tetragonal RbMgP [P4/nmm] by DFT (r2SCAN) → unit cell volume (6 atoms) 160.6 Å³
W2Mo [Fmmm] by PET-OMAD-S (machine-learned potential) → unit cell volume (Z = 4) 187.1 Å³
FePd2PtNi4 [Pm] by MACE-MPA-0 (machine-learned potential) → unit cell volume 310.3 Å³, number of formula units Z 3
orthorhombic TiGe₂ [Pnma] by DFT (PBEsol) → volume of the unit cell 191.7 Å³, number of formula units Z 4
monoclinic YOF [P2₁/c] by PET-OMat-S (machine-learned potential) → volume of the conventional unit cell (Z = 4) 173.2 Å³, volume per atom 14.43 Å³
zinc-blende AlN by DFT-LDA → cell volume (8 atoms) 82.45 Å³, volume per atom 10.31 Å³
monoclinic PbCl₄ [C2/c] by r2SCAN+rVV10 → volume of the unit cell (Z = 4) 589.6 Å³
rhombohedral IrTe₆I₃ [R-3c] by r2SCAN+rVV10 → cell volume (hexagonal axes, Z = 6) 2066 Å³
In2STe2 [Imm2] by DFT (PBEsol) → conventional cell volume 320.4 Å³, number of formula units Z 2
orthorhombic HfZrSn₂O₈ [Pmmm] by MACE-MPA-0 (machine-learned potential) → unit cell volume 154.2 Å³, number of formula units Z 1
LaCu2Zn [Pnma] by DFT (r2SCAN) → conventional cell volume 293.4 Å³, number of atoms in the cell 16
orthorhombic VNbCN [Pmm2] by MACE-MPA-0 (machine-learned potential) → unit cell volume 40.86 Å³, number of formula units Z 1
tetragonal CsMg₄N₂As [P4/mmm] by DFT (PBEsol) → unit cell volume (8 atoms) 159.1 Å³
tetragonal V₈Ir [I4/mmm] by hybrid DFT (HSE06) → conventional cell volume 234.4 Å³, number of formula units Z 2
rhombohedral Mg₄CdTe₅ [R3m] by PET-MAD-S 1.6 (machine-learned potential) → unit cell volume (hexagonal axes) 1021 Å³, number of atoms in the cell 30
spinel Co₃O₄ by DFT (r2SCAN) → unit cell volume 520.8 Å³, number of formula units Z 8